Simulation summary

compound & space group & system & method & remark & E$_{vac}$ − E$_{VBM}$ [eV] & lab value \\
\hline
Sr2GaWO6 & P21/c & (100) surface, ending in half a plane of Ga over O, from the bulk band edges & hybrid DFT (HSE06) & - & 3.7 & - \\
CaMn(PO4)2 & C2/m & (11-2) surface & r²SCAN+U & - & 7.6 & - \\
SrCu$_{4}$S$_{3}$(010) & Cmcm & outermost layer Sr, subsurface 2 S, from the bulk band edges & hybrid DFT (HSE06) & - & 3.7 & - \\
perovskite TbVO$_{3}$(100) & Pnma & outermost layer 2 O, subsurface Tb, from the bulk band edges & r²SCAN+U & 4f levels left out & 4.2 & - \\
MgPb2S3 & P-3m1 & (10-10) surface, 13.8 Å film & DFT (r2SCAN) & - & 4.9 & - \\
C18H20N4NiO6 & P-1 & (-111) surface, ending in 2 H over 2 H and HO, from the bulk band edges & r²SCAN+rVV10 & - & 4.8 & - \\
Mn2CrSbO6 & P21/c & (101) surface, ending in O over O, O and Mn2CrSb, from the bulk band edges & r²SCAN+U & - & 6.0 & - \\
Zn$_{3}$WN$_{4}$(010) & Pmn2$_{1}$ & - & DFT (r2SCAN) & - & 5.6 & - \\
BiCrO3 & Pnma & (100) surface, ending in 2 O over Bi, from the bulk band edges & r²SCAN+U & - & 5.2 & - \\
ZnPdF6 & R-3 & (01-12) surface & DFT (r2SCAN) & - & 9.5 & - \\
Ba$_{2}$InAlO$_{5}$(0001) & P6$_{3}$/mmc & outermost layer BaO, subsurface Al, from the bulk band edges & hybrid DFT (HSE06) & - & 5.4 & - \\
Y$_{2}$Ag$_{3}$BiS$_{6}$(20$\bar{1}$) & C2/m & outermost layer half a plane of Ag, subsurface Ag and 3 S, from the bulk band edges & DFT (r2SCAN) & - & 4.6 & - \\
BaMoF$_{6}$(1$\bar{1}$0) & P$\bar{1}$ & outermost layer F, subsurface F and F, from the bulk band edges & r²SCAN+U & - & 7.1 & - \\
C$_{20}$H$_{26}$CoF$_{8}$N$_{4}$O$_{10}$(110) & P$\bar{1}$ & outermost layer H (out of C$_{2}$OH), subsurface C (out of C$_{2}$OH), 2 H (out of FH$_{2}$), HN (out of H$_{2}$N), CH (out of COH), C, OH (out of OFH), CN, half a plane of H and CF, from the bulk band edges & hybrid DFT (HSE06) & - & 5.5 & - \\
wurtzite CuI(21$\bar{3}$0) & P6$_{3}$mc & outermost layer CuI, subsurface CuI, from the bulk band edges & hybrid DFT (HSE06) & - & 5.8 & CuI (F-43m): surface ionisation energy 5.2 eV \\